Computed values

monoclinic trinickel tetraselenide(001) surface, top layer Se, then Ni by r²SCAN → half the trace of the surface stress tensor (tensile positive) 2.0 N/m
intermetallic Sr2Pd3PtSn4 (space group P-4m2) by r²SCAN → ΔHf -0.77 eV/atom
ScRu2As2 (scandium ruthenium arsenide) (space group Fmmm) by rSCAN → mean density of states in a window of roughly ±0.4 eV centred on EF 0.415 states/eV per atom
La3AgC (lanthanum silver carbide) (space group C2/m) by r²SCAN → shear modulus of elasticity 15.7 GPa, modulus of elasticity 41.7 GPa, Poisson ratio 0.33, volumetric mass density 6.44 g/cc, bulk modulus −V(∂P/∂V) 39.7 GPa, universal elastic anisotropy index 0.79
MgNbN2 (space group I41/amd) by r²SCAN → K0 249 GPa
alpha-gallium mononitride, In-P pair (In_{Ga}–P_{N}) by HSE06 → (2+/+) double donor level above the valence band 0.07 eV, (2+/+) double donor level below the conduction band 3.13 eV, (+/0) donor level above the valence band 0.25 eV, (+/0) donor level below the conduction band 2.94 eV
intermetallic BaPdPtSn2(101) surface (space group P4/nmm), top layer 2 Ba, then PdSn and, on the other side, top layer PdSn, then PtSn by r²SCAN → average surface energy of the two slab faces 0.91 J/m2, isotropic part of the mean tensile surface stress 0.7 N/m
As1 I3 S24 (space group R3m) by r2SCAN+rVV10 → me* (DOS) 3.5 m0, 300 K effective density of conduction-band states NC 1.7e+20 per cm³, energy offset of the second conduction band from the first 0.32 eV, valence-band hole effective mass 2.9 m0, hole DOS effective mass 6.5 m0, effective density of states in the valence band at 300 K 4.2e+20 per cm³
CaSnSe2 (space group R-3m) by HSE06 → calculated lowest direct bandgap 1.437 eV
18R-zinc monosulfide (space group R3m) by r²SCAN → me* (DOS) 0.20 m0, 300 K effective density of conduction-band states NC 2.2e+18 per cm³, energy offset of the second conduction band from the first 0.77 eV, valence-band hole effective mass 1.1 m0, hole DOS effective mass 1.8 m0, effective density of states in the valence band at 300 K 6.2e+19 per cm³ [experiment: ZnS (phase not stated): hole mass = 0.59 m_e]
Br2 Ga1 I1 (space group P-1), external pressure of 4 GPa by DD-r2SCANH → calculated lowest direct bandgap 4.443 eV
NiHgF6 (nickel mercury fluoride) (space group R-3) by WC → ΔHf -1.68 eV/atom